{"formula": "Mn₄Pd₃Ni", "sg": "#123", "xc": "PET-OMat-S (machine-learned potential)", "formation energy [eV per atom]": -0.16}
{"formula": "dimolybdenum pentoxide", "sg": "#15", "xc": "HSE06", "formation energy [eV per atom]": -1.87}